Computed values

r²SCAN run on ZnZrAs₂ (Pmmn) finished: net spin moment = 0.00 μB/atom
r²SCAN run on Zn₃V₂ (I4/mmm) finished: stiffness matrix element C11 = 216 GPa, stiffness matrix element C12 = 32.4 GPa, stiffness matrix element C13 = 83.3 GPa, stiffness matrix element C33 = 194 GPa, stiffness matrix element C44 = 106 GPa, stiffness matrix element C66 = 21.4 GPa
r2SCAN+rVV10 on a learned potential's paths run on Bi₈Se₉ (R3̄m), V_Se migration, path: the easiest finished: migration barrier = 1.24 eV
r2SCAN-L run on CaPd2Sn (Pmmn) finished: density of states N(E) averaged over approximately EF ± 0.2 eV = 0.423 states/eV per atom
r2SCAN with HSE06 band edges run on PbUO₈Se₂ (Pmc2₁), Pb-site Tl (Tl_Pb), site 2b at 0.5 0.44 0.2, in the growth that favours it most (remark: further charges may be stable) finished: formation energy in the +1 charge state with the Fermi level at the valence band maximum = -0.67 eV, formation energy in the 0 charge state with the Fermi level at the valence band maximum = 0.79 eV, formation energy in the -1 charge state with the Fermi level at the valence band maximum = 2.11 eV
rev-vdW-DF2 run on Zn₄SbP₃Br₄ (Cm) finished: electron effective mass = 0.24 m_e
HSE run on ScLiO₂ (I4₁/amd), O-site C (C_O) finished: (0/-) charge transition level above the VBM = 3.22 eV, (0/-) charge transition level below the CBM = 2.54 eV, (-/2-) charge transition level above the VBM = 3.79 eV, (-/2-) charge transition level below the CBM = 1.96 eV
r2SCAN+rVV10 run on PaOSeCl (R3m) finished: per-atom electron population of the occupied Se(4p) states = 4.2, centre of gravity of the occupied Se 4p states with respect to the top of the valence band = -1.22 eV, per-atom electron population of the occupied Cl(3p) states = 5.3, centre of gravity of the occupied Cl 3p states with respect to the top of the valence band = -2.90 eV